Simulation summary

| formula | space group | system | functional | result |
|---|---|---|---|---|
| wurtzite ZnO | - | Li incorporated on the Zn sublattice paired with Cu incorporated on the Zn sublattice | PBE0 | (0/-1) thermodynamic transition level above the valence band edge 1.06 eV |
| monoclinic PdRuCl6 | C2/m | - | r2SCAN+rVV10 shifted to the HSE06 gap | n(0) 2.36; high-frequency dielectric constant 5.55; real refractive index (589 nm) 2.71; static electronic birefringence 0.343; Δn at 589 nm 0.478; direct absorption onset at α = 1 μm⁻¹ 1.99 eV |